At the HSE level, monoclinic Na<sub>2</sub>CaZrO<sub>4</sub> (space group P2/m) shows a calculated direct gap E<sub>g</sub>^dir of 5.10 eV and a calculated energy gap including spin-orbit interaction of 5.10 eV.
At the HSE level, orthorhombic Ba<sub>3</sub>AlO<sub>4</sub>F (space group Pnma) shows a calculated direct gap E<sub>g</sub>^dir of 5.82 eV and a calculated energy gap including spin-orbit interaction of 5.76 eV.
According to r2SCAN+U, rhombohedral CoAlO<sub>3</sub> (space group R3c) has a calculated direct gap E<sub>g</sub>^dir of 2.53 eV.
At the HSE level, trigonal SrCaCoF<sub>6</sub> (space group P-31c) shows a calculated direct gap E<sub>g</sub>^dir of 5.26 eV.
At the HSE level, BaAu(SeO3)2 (space group C2/c) shows a calculated direct gap E<sub>g</sub>^dir of 2.36 eV and a calculated energy gap including spin-orbit interaction of 2.29 eV.
According to HSE, tetragonal Ba<sub>2</sub>EuReO<sub>6</sub> (space group I4/m) has a calculated direct gap E<sub>g</sub>^dir of 0.42 eV.
At the HSE level, AgMnF4·4H2O (space group P21/m) shows a calculated direct gap E<sub>g</sub>^dir of 1.79 eV.
According to vdW-DF-cx, cubic perovskite KMgF<sub>3</sub> has a calculated direct gap E<sub>g</sub>^dir of 7.62 eV.
At the HSE level, cubic CuBC<sub>4</sub>N<sub>4</sub> (space group P-43m) shows a calculated direct gap E<sub>g</sub>^dir of 4.93 eV.
According to HSE, monoclinic LiBeBr<sub>3</sub> (space group P2<sub>1</sub>/m) has a calculated direct gap E<sub>g</sub>^dir of 5.93 eV and a calculated energy gap including spin-orbit interaction of 5.79 eV.
According to HSE06+D3, Bi2OTe2 (space group P4/nmm) has a calculated direct gap E<sub>g</sub>^dir of 0.96 eV, a mass density of 8.61 g/cc and a formation energy with respect to competing phases of 118 meV per atom.
According to HSE, monoclinic C<sub>12</sub>H<sub>11</sub>Cl<sub>2</sub>MnN<sub>5</sub>O (space group Cc) has a calculated direct gap E<sub>g</sub>^dir of 2.67 eV.